Computed values

r2SCAN meta-GGA run on Sn3GaIr4Sr2 (P-4m2, No. 115) finished: formation energy = -0.54 eV/atom
r2SCAN meta-GGA run on Ga2AuTi (Cmcm, No. 63) finished: mean Bader charge (Ti) = 1.21 e, mean Bader charge (Au) = -0.87 e, mean Bader charge (Ga) = -0.17 e
r2SCAN+rVV10 run on Mg2BaSb2 (P-3m1, No. 164) finished: mean phonon frequency (Ba) = 82 cm-1, mean phonon frequency (Mg) = 208 cm-1, mean phonon frequency (Sb) = 104 cm-1
r2SCAN meta-GGA run on Al3Ir2NiZrHf2 (Amm2, No. 38) finished: states at the Fermi level per eV per atom of its element (Hf 5d) = 0.43, states at the Fermi level per eV per atom of its element (Zr 4d) = 0.50, states at the Fermi level per eV per atom of its element (Ni 3d) = 0.30, states at the Fermi level per eV per atom of its element (Ir 5d) = 0.40, states at the Fermi level per eV per atom of its element (Al 3p) = 0.30
r2SCAN meta-GGA run on Nb3MgSe6 (P6322, No. 182) finished: unscreened plasma energy of free electrons = 2.28 eV, least unscreened plasma energy over polarisations = 1.55 eV, lowest plasmon = 0.72 eV, width of clear window above plasmon = 0.88 eV, sunlight absorbed by an opaque piece = 67 %, daylight through a 10 nm film = 37 %
r2SCAN with HSE06 band edges run on CaWO4 (I41/a), interstitial Ca (remark: further charges may be stable) finished: unpaired electrons (charge +2) = 0.00, unpaired electrons (charge +1) = 1, unpaired electrons (charge 0) = 2
r2SCAN meta-GGA run on CrNaSe2 (R-3m, No. 166) finished: bulk modulus = 53 GPa
HSE06 with spin–orbit coupling run on B1 strontium monoxide, electrons finished: highest power factor over relaxation time (300 K) = 11 ×10¹⁰ W/(m K² s), highest power factor over relaxation time (600 K) = 30 ×10¹⁰ W/(m K² s), highest power factor over relaxation time (900 K) = 54 ×10¹⁰ W/(m K² s)